Computed values

r2SCAN meta-GGA gives TaSn in Pmma a unit-cell volume (Z = 40) of 2116 Å³ and a volume per atom of 26.45 Å³.

HSE06 hybrid DFT predicts that Ag2CuK3P2 in C2/m has a unit-cell volume (16 atoms) of 415.8 Å³.

DFT-LDA predicts that MgNaSb in P4/nmm has a unit-cell volume (Z = 2) of 154.3 Å³.

DFT (PBEsol) predicts that ZnAu2MgBa in I-4m2 has a unit-cell volume (Z = 2) of 231.1 Å³ and a volume per atom of 23.11 Å³.